First-principles data

P2/c InTaO4(110) on F-43m InP(110) by r²SCAN+rVV10 with HSE06 band edges → valence band step from InP to InTaO4 -2.58 eV, conduction band step from InP to InTaO4 1.40 eV
Ga7N2P4As [R3m, no. 160] by DFT (PBEsol) → lowest optical phonon frequency at Γ (imaginary shown as negative) 41.55 1/cm
C14H8Te2 [P21/c, no. 14] by r²SCAN+D3(BJ) (remark: doubtful: two programs disagree under rVV10) → directionally averaged hole effective mass (harmonic mean) 2.057 m_0
Hf2MnZn6 [P-3m1, no. 164] by r²SCAN+SOC → magnetocrystalline anisotropy constant -1.33 MJ/m³, magnetic anisotropy energy (MAE) -1.2 meV per magnetic atom
Rb3PoH [R-3m, no. 166], neutral vacant H site (Va_H), 35-atom cell, from the pure elements by hybrid DFT (HSE06) (remark: doubtful: it includes the strain energy of another functional's geometry) → defect formation enthalpy ΔHf 1.07 eV
WTeSe [P-6m2, no. 187] by r²SCAN+rVV10 → electric field gradient Vzz at Te -15.3 ×10²¹ V/m², Te-site field-gradient asymmetry parameter 0.00, electric field gradient Vzz at Se -10.1 ×10²¹ V/m², Se-site field-gradient asymmetry parameter 0.00
CaIrO3-type magnesium metagermanate, Na interstitial defect (Na_i) by r²SCAN, against HSE06's band edges → EC − ED 0.26 eV, deepest defect level measured from the nearest band edge 0.26 eV
CuPdO2 [Pmna, no. 53] by r²SCAN+U+rVV10 → net magnetization 0.00 Bohr magnetons per atom
Tl4SiCS6 (100) [P-1, no. 2] by r²SCAN+rVV10 → E_surf 0.23 J/m²
V2Ru [P-3m1] by DFT (r2SCAN) (remark: metallic, and in good metals electrons carry most of the heat) → electron thermal conductivity ke at room temperature (WF law) 57 W m-1 K-1, bulk modulus divided by modulus of rigidity 2.22, longitudinal wave velocity 6.91 km/s, transverse elastic wave velocity vt 3.67 km/s, average acoustic velocity 4.10 km/s, θ_Debye 516 K, amorphous limit of the lattice thermal conductivity 1.4 W m-1 K-1
SrO2 [C2/c] by DFT (r2SCAN) → average on-site IFC (Sr) 132 N/m, average on-site IFC (O) 176 N/m
rock salt potassium bromide by r²SCAN+rVV10 → first-neighbor distance r(K–Br) 3.27 Å
β-gallium oxide, complex of Ga-site In and O-site C (In_Ga–C_O) by hybrid DFT (HSE06) → spin magnetic moment in the +3 charge state 1 μB, spin magnetic moment in the 0 charge state 0 μB, spin magnetic moment in the -1 charge state 1 μB, spin magnetic moment in the -2 charge state 0 μB
YZnGa [P63mc] by DFT (PBEsol) → lowest optical phonon frequency at Γ (imaginary shown as negative) 110.5 1/cm
Ba2SrSn2 [P4/mbm, no. 127] by DFT (r2SCAN) → atomic volume 41.5 Å³ per atom
ferrous sulfate [Pmn21, no. 31] by hybrid DFT (HSE06) (remark: not the ground state) → theoretical VBM–CBM gap 4.11 eV
Rb2CeInBr6 [P21/c, no. 14] by r²SCAN+U → electric field gradient Vzz at Rb -1.53 ×10²¹ V/m², Rb-site field-gradient asymmetry parameter 0.90, magnitude of e²qQ/h at the Rb site 4.95 MHz, highest nuclear quadrupole resonance frequency of rubidium 2.79 MHz, electric field gradient Vzz at In -1.18 ×10²¹ V/m², In-site field-gradient asymmetry parameter 0.83
amorphous Zn76Mg24 oxide by r²SCAN+rVV10 (remark: a learned potential made the glass) → ε∞ 3.90, static relative permittivity 11.4
Nb4TeS7 [P3m1, no. 156], +2.25% shear strain between [11-20] and [0001] by SCAN+rVV10 → electronic DOS in a window of about ±0.4 eV centered on the Fermi energy 0.517 states/eV per atom
Mg2InCr3S8 [R-3m, no. 166] by Boltzmann equation in the hybrid HSE06 → relative weight of the Wigner coherence term in κ_lat at room temperature (BTE with the HSE06 hybrid functional) 2.27 %, mean ratio of phonon linewidth to phonon frequency at room temperature from the Boltzmann equation with HSE06 force constants 0.71 %
RbSbH2Cl8 [P-1] by r²SCAN+SOC → spin splitting of the valence band 0.00 meV, valence-band spin-splitting coefficient α 0.00 eV Å, spin splitting ΔCB 0.00 meV, coefficient α of the linear-in-k spin splitting in the conduction band 0.00 eV Å
CdGaPS [R3m], P vacancy, in the growth that favours it most by r²SCAN with HSE06 band edges (remark: further charges may be stable) → formation energy with the Fermi level at midgap 2.36 eV
MnAsO2At [P21/m, no. 11] by r²SCAN shifted to the HSE06 gap → refractive index at 589 nm at 42° to the c axis 2.49, real part of the refractive index for E ∥ b at 589 nm 2.58, refractive index n at 28° from [100] (λ = 589 nm) 2.60
Au3Sn2Bi (010) [P21/m, no. 11], 6.3 Å film by DFT (PBEsol) → E_surf 0.69 J/m²
chromium(II,III) fluoride (100) [C2/c, no. 15] by r²SCAN+rVV10 (remark: may be polar) → E_surf 0.71 J/m²
BaCaN4 [C2, no. 5] by DFT (r2SCAN) → fractional change in magnetic moment per fractional change in volume 1.52, hydrostatic bulk modulus 56.1 GPa
Sr2Ca4Sb3F2 [I4/mmm, no. 139] by r²SCAN+rVV10 → hyperbolic bandwidth 0.08 eV, average interband ε₂ between 800 and 2500 nm 3.9
Ta4NbCr [P4/mmm, no. 123] by DFT (r2SCAN) → mean Ta Bader volume 17.8 Å^3, mean Nb Bader volume 16.7 Å^3, mean Cr Bader volume 13.9 Å^3
cubic Cs2ZrCl6(111)/rhombohedral KTbS2(0001) interface by r²SCAN+rVV10 with HSE06 band edges (remark: 4f levels left out) → valence band step from KTbS2 to Cs2ZrCl6 -3.69 eV, conduction band step from KTbS2 to Cs2ZrCl6 -1.90 eV
Sr2RhSbO6 [P21/c, no. 14], vacant Rh site (Va_Rh) by r²SCAN with HSE06 band edges (remark: further charges may be stable) → (2-/3-) thermodynamic transition level above the valence band edge 0.74 eV, (2-/3-) thermodynamic transition level below the conduction band edge 1.29 eV
NdFe2Ge2 (105) [I4/mmm, no. 139] by DFT (r2SCAN) → workfunction 3.65 eV
Y6C2Se2S [C2/m, no. 12] by DFT (r2SCAN) → elastic stiffness C46 14.5 GPa